Computed values

With r²SCAN, we obtain for ZrCuGa [P63/mmc] an absorption cross section per particle volume (C$_{abs}$/V) for a small sphere immersed in water, 400 to 700 nm of 12 μm²/μm³ and an absorption cross section per particle volume (C$_{abs}$/V) for a small sphere immersed in water, 700 to 1350 nm of 4.7 μm²/μm³. With r²SCAN, we obtain for CuAuZn5 [Imma] an absorption cross section per particle volume (C$_{abs}$/V) for a small sphere immersed in water, 400 to 700 nm of 11 μm²/μm³ and an absorption cross section per particle volume (C$_{abs}$/V) for a small sphere immersed in water, 700 to 1350 nm of 3.4 μm²/μm³. With r2SCAN+rVV10, we obtain for Bi$_2$Ga$_3$ [R-3c, no. 167] an absorption cross section per particle volume (C$_{abs}$/V) for a small sphere immersed in water, 400 to 700 nm of 10 μm²/μm³ and an absorption cross section per particle volume (C$_{abs}$/V) for a small sphere immersed in water, 700 to 1350 nm of 3.4 μm²/μm³. Calculations on NbPd2 [Immm] with r²SCAN yield an absorption cross section per particle volume (C$_{abs}$/V) for a small sphere immersed in water, 400 to 700 nm of 11 μm²/μm³ and an absorption cross section per particle volume (C$_{abs}$/V) for a small sphere immersed in water, 700 to 1350 nm of 4.5 μm²/μm³.